Computed values

- CaPtAl₄ in Cmcm: r2SCAN meta-GGA 3d-projected local density of states at the Fermi level per eV per calcium atom 0.27, 5d-projected local density of states at the Fermi level per eV per platinum atom 0.13, 3p-projected local density of states at the Fermi level per eV per aluminum atom 0.25
- Zr3CoGa5 in P-62m: r2SCAN meta-GGA 4d-projected local density of states at the Fermi level per eV per zirconium atom 0.64, 3d-projected local density of states at the Fermi level per eV per cobalt atom 0.56, 4s-projected local density of states at the Fermi level per eV per gallium atom 0.009, 4p-projected local density of states at the Fermi level per eV per gallium atom 0.12